We ran r2SCAN meta-GGA on Ga10Si2O19 (Cmc2_1) and found that its ΔE_hull is 84 meV/atom, its E_coh is 5.14 eV/atom and its density is 4.80 g/cc.
We ran r2SCAN+rVV10 on MgInBr3 (Pnma) and found that its ΔE_hull is 4 meV/atom, its E_coh is 3.10 eV/atom and its density is 4.47 g/cc.
We ran r2SCAN+rVV10 on C5H5AgN2O2 (P21/c) and found that its ΔE_hull is 234 meV/atom, its E_coh is 4.84 eV/atom and its density is 2.74 g/cc.
We ran r2SCAN meta-GGA on MgS (magnesium monosulfide) (R3m) and found that its ΔE_hull is 24 meV/atom, its E_coh is 3.98 eV/atom and its density is 2.06 g/cc. As measured, MgS (Fm-3m) has a cohesive energy of 185 kcal/mol (298 K). As measured, MgS (cubic, Fm-3m) has a density of 2.68 g/cm³ (298 K).